DFT results

TlInBi (space group P-6m2); r²SCAN+rVV10; density of states at the Fermi level: 0.44 per eV per atom
Rb3YPu2Se6 (space group C2/m); r²SCAN+rVV10; density of states effective mass for electrons: 20 m0; CB effective density of states at 300 K: 2.2e+21 cm^-3; CB1–CB2 separation within the CBM spin channel: 0.00 eV; effective hole mass for density of states calculations: 18 m0; effective density of states at the valence band edge at 300 K: 1.8e+21 cm^-3; ΔE to next VB (same spin): 0.00 eV
NH4B11O16(OH)2 (space group C2/c); r²SCAN+rVV10; intralayer electron effective mass: 0.62 m0; density of states effective mass for electrons: 0.62 m0; CB effective density of states at 300 K: 1.2e+19 cm^-3; splitting between the lowest and second-lowest conduction bands: 0.70 eV; effective hole mass: 9.1 m0; in-plane hole mass: 26 m0
HfTe (space group P4/nmm); r²SCAN+D4; formation enthalpy: -0.79 eV/atom
Sr2Bi2S5 (space group P-3m1); r²SCAN+rVV10; density of states effective mass for electrons: 0.74 m0; CB effective density of states at 300 K: 1.6e+19 cm^-3; splitting between the lowest and second-lowest conduction bands: 0.08 eV; effective hole mass: 1.3 m0; effective hole mass for density of states calculations: 1.5 m0; effective density of states at the valence band edge at 300 K: 4.7e+19 cm^-3
Y3Rh2AuZn3 (space group P-62m); DFT-r2SCAN; abs(CQ) for Zn: 2.84 MHz; highest-frequency Zn NQR line: 0.815 MHz
AuSn2 (space group Pnnm); DFT-r2SCAN; unit cell dimension a: 5.448 angstrom; b lattice parameter: 6.973 angstrom; c-axis length: 4.001 angstrom; mass density: 9.492 g cm⁻³; mean nearest-neighbour distance: 2.736 angstrom [experiment: AuSn2 (Pbca): density = 10.168 g/cm³ (296.9 K, specific gravity of alloy at this composition)]
LaAs3 (space group C2/m); DFT-r2SCAN; plasma frequency: 4.22 eV; vF,rms: 7.16 ×10⁵ m/s; interconnect figure of merit ρλ: 20.7 ×10⁻¹⁶ Ω m²; lowest plasma frequency ωp: 1.55 eV; maximum Drude plasma frequency: 5.39 eV; resistivity–mean free path product along the best axis: 12.8 ×10⁻¹⁶ Ω m²
Ba3Te2Se (space group P-3m1), hole carriers; r²SCAN with spin–orbit coupling; maximum PF/τ at 300 K: 5.3 ×10¹⁰ W/(m K² s); maximum PF/τ at 600 K: 15 ×10¹⁰ W/(m K² s); maximum PF/τ at 900 K: 27 ×10¹⁰ W/(m K² s)
KCeAgTe3 (space group P21/m); r²SCAN+rVV10; energy above the hull (EAH): 52 meV/atom; atomisation energy per atom: 3.76 eV/atom; mass density: 5.52 g cm⁻³; formation energy with SOC: -1.101 eV/atom
KLiPdCl6 (space group P312), neutral Ar interstitial, 27-atom cell, from the pure elements; DFT-r2SCAN; E_form: 0.41 eV
Bi(HSeO3)(SeO3) (space group Cmc21); r²SCAN and r²SCAN+rVV10; total (electronic + ionic) dielectric constant: 12.5